r2SCAN, quasi-harmonic to first order, at constant pressure, with the electrons' part, if any gives K$_2$Se$_3$Sn$_2$ in P2$_1$3, cubic a r2SCAN-calculated heat capacity Cp at room temperature of 175.7 J/(mol K).